Calculated properties

DFT (PBEsol) predicts that MgBa₂S₂Cl₂ (No. 139) has a volume of the conventional unit cell (Z = 2) of 376.4 Å³ and a volume per atom of 26.89 Å³. PET-MAD-S 1.6 (machine-learned potential) predicts that Pd₄InSb₃ (No. 44) has a unit-cell volume of 328.7 Å³ and a number of formula units Z of 2. MACE-MPA-0 (machine-learned potential) gives ZnYPO (No. 166) a unit-cell volume (hexagonal axes) of 406.5 Å³, a number of atoms in the cell of 24 and a volume per atom of 16.94 Å³. DFT (r2SCAN) gives Ga₂NiHf (No. 63) a volume of the conventional unit cell of 239.8 Å³, a number of atoms in the cell of 16 and a volume per atom of 14.99 Å³.